Computed values

1. FeAlH6 [R-3]: BEEF-vdW unit-cell volume (hexagonal axes, Z = 3) 185.9 Å³, volume per atom 7.744 Å³
2. ordered Hg0.6Cd0.4S [R3m]: HSE06 unit cell volume (hexagonal axes) 775.9 Å³, number of atoms in the cell 30, volume per atom 25.86 Å³
3. HfO2 [P4_2/nmc]: r2SCAN volume of the conventional unit cell 65.61 Å³, number of atoms in the cell 6
4. Ti2PtAl [F-43m]: r2SCAN unit cell volume 248.8 Å³, number of formula units Z 4
5. K5OBr2Cl [Immm]: r²SCAN+rVV10 unit-cell volume 557.1 Å³, number of atoms in the cell 18
6. MgLu3O [Pm-3m]: HSE06 cell volume (5 atoms) 105.1 Å³
7. Dy4Ni9Si5 [R-3m]: PBE volume of the unit cell (hexagonal axes, Z = 3) 780.8 Å³
8. PtAu [P4/nmm]: MACE-MPA-0 (machine-learned potential) volume of the conventional unit cell (Z = 2) 67.39 Å³, volume per atom 16.85 Å³
9. Sc5As2 [C2/c]: r2SCAN unit-cell volume (28 atoms) 599.5 Å³
10. LaGeI [P-3m1]: rev-vdW-DF2 cell volume (Z = 2) 194.0 Å³
11. ordered Ga0.5Al0.5As [P6_3mc]: HSE06 volume of the conventional unit cell 183.7 Å³, number of atoms in the cell 8, volume per atom 22.96 Å³
12. PbCl2 [Fm-3m]: PBE unit cell volume (12 atoms) 351.7 Å³, volume per atom 29.30 Å³
13. vacancy-ordered double perovskite Cs2TeBr6: optB88-vdW cell volume V (36 atoms) 1304 Å³, volume per atom 36.21 Å³
14. ZnAlAsTe [R3m]: r2SCAN cell volume (hexagonal axes) 306.1 Å³, number of formula units Z 3
15. MgCu2GeTe4 [Amm2]: r2SCAN volume of the unit cell 458.6 Å³, number of atoms in the cell 16
16. La [I4/mmm]: LDA cell volume V (2 atoms) 64.15 Å³
17. Ti2NbSb [Ama2]: PBEsol unit cell volume 278.0 Å³, number of atoms in the cell 16
18. Eu4H9 [I4/mmm]: HSE06 conventional cell volume 354.1 Å³, number of atoms in the cell 26, volume per atom 13.62 Å³
19. VFeSb [F-43m]: r2SCAN volume of the unit cell (12 atoms) 190.4 Å³
20. ordered PtSe0.75S0.25 [P-1]: HSE06 cell volume 303.1 Å³, number of atoms in the cell 16
21. Co4P4Se3S [R3]: PBEsol unit cell volume (hexagonal axes) 495.7 Å³, number of formula units Z 3
22. CoPtNi2Si5 [Imm2]: PBEsol cell volume (18 atoms) 238.2 Å³, volume per atom 13.23 Å³
23. RbNaO [P4/nmm]: r²SCAN+rVV10 volume of the conventional unit cell 104.4 Å³, number of formula units Z 2
24. AgCuAl4 [Cmmm]: PBE volume of the conventional unit cell (12 atoms) 216.0 Å³